DFT results

[r²SCAN+U] CaCrCsF6 in Imma: density of states effective mass for electrons = 4.8 m0, effective density of states for electrons at T = 300 K = 2.6e+20 per cm³, energy offset of the next same-spin conduction band = 0.69 eV, hole DOS effective mass = 29 m0, effective density of states for holes at T = 300 K = 3.8e+21 per cm³, separation of the two highest valence bands in the VBM spin channel = 0.19 eV